Calculated properties

Q: What does r2SCAN with spin–orbit coupling give for mobile holes (h⁺) in MgHf2O5 (Cmcm)?
A: The Seebeck coefficient at 900 K (doping 1e+18 per cm³) is 779 μV/K, the Seebeck coefficient at 900 K (doping 1e+19 per cm³) is 581 μV/K, the Seebeck coefficient at 900 K (doping 1e+20 per cm³) is 384 μV/K and the Seebeck coefficient at 900 K (doping 1e+21 per cm³) is 196 μV/K.

Q: What does DFT-HSE06 give for Cs3Au3P2 (R-3m)?
A: The volume is 33.4 Å³ per atom.

Task: estimate the r2SCAN+rVV10 result for TlNiNpSe3 (P21/m).
Answer: formation energy -0.98 eV per atom

Task: estimate the PET-MAD-S 1.6 (machine-learned potential) result for NbIrPb (F-43m).
Answer: longitudinal speed of sound in a polycrystal 4.304 km/s, transverse speed of sound in a polycrystal 2.143 km/s and elastic Debye temperature 260.4 K

Task: estimate the DFT-r2SCAN result for MnAu3Ga (Cmcm).
Answer: formation energy -0.21 eV per atom

Task: estimate the WC result for CaAgZnSi2 (I-4m2) (biaxial ε∥ = -1.5%, (001) plane).
Answer: density of states within about 0.2 eV of the Fermi level 0.195 states/eV per atom

Task: estimate the r2SCAN+rVV10 result for K8At3Br4 (C2/m).
Answer: nearest neighbours (K–Br) 3.31 Å and nearest neighbours (K–At) 3.43 Å

Task: estimate the G0W0 from r2SCAN result for breyite (CaSiO3) (P-1).
Answer: computed least direct gap by G0W0 with spin-orbit coupling 7.99 eV and computed excess of the least direct gap over the band gap by G0W0 with spin-orbit coupling 0.00 eV